First-principles data

cubic Y4Pd12Al in No. 229 by r2SCAN → average volume per atom 17.3 Å³/atom